{"formula": "BaLaCuS3", "sg": "Pnma", "xc": "DFT-r2SCAN", "cell volume per atom [Å³/atom]": 24.6}
{"formula": "Ag2Al4Ga3Se12Tl", "sg": "P21, #4", "case": "temperature: 300", "xc": "Boltzmann equation in r2SCAN", "mean fractional phonon linewidth ⟨Γ/ω⟩ at room temperature from r²SCAN [%]": 2.8, "relative coherence contribution to the lattice thermal conductivity at room temperature (r2SCAN) [%]": 26}
{"formula": "Mn5Ge3 (0001) [P63/mcm] covered by Pt (111) [Fm-3m]", "xc": "r2SCAN+rVV10", "work of interfacial separation [J/m2]": 3.65, "d_min (film–substrate) [Å]": 2.43, "ΔΦ (film relative to the substrate) [eV]": 2.01}
{"formula": "MgRh2Y3", "sg": "P4/mmm, #123", "xc": "DFT-r2SCAN", "density of states at the Fermi energy [per eV per atom]": 0.56}
{"formula": "Mg4Sn3", "sg": "Immm, #71", "case": "[100], [010] shear strain component = +5.4%", "xc": "DFT-r2SCAN", "mean nearest-neighbor separation [Å]": 3.066, "distance from magnesium to the closest atom in its first coordination shell [Å]": 3.019, "distance from Mg to its farthest first-shell neighbor [Å]": 3.341}
{"formula": "Ca2LaInSe2S2", "sg": "P2/m", "xc": "DFT-PBEsol", "formation energy [eV per atom]": -1.67}
{"formula": "AlCdSbTe", "sg": "R3m, #160", "case": "V_Sb", "xc": "DD-RSH-CAM", "remark": "further charges may be stable", "(3+/1+) defect level above the top of the valence band [eV]": 0.44, "(3+/1+) defect level below the bottom of the conduction band [eV]": 1.53, "(1+/1-) defect level above the top of the valence band [eV]": 0.88, "(1+/1-) defect level below the bottom of the conduction band [eV]": 1.10, "(1-/2-) defect level above the top of the valence band [eV]": 1.25, "(1-/2-) defect level below the bottom of the conduction band [eV]": 0.72}
{"formula": "Al2GaPd6", "sg": "P42/mnm, #136", "xc": "DFT-r2SCAN", "ε1 at 633 nm": -7.0, "optical dielectric constant (imaginary part, 633 nm)": 12}